Computed values

1. Ag2As2S3Te3 (space group Cm), -0.5% biaxial strain in the (001) plane: GGA-PBE longest Ag bond length in the first coordination shell 3.044 Å, perpendicular strain ε⊥ along the (001) normal 0.357 %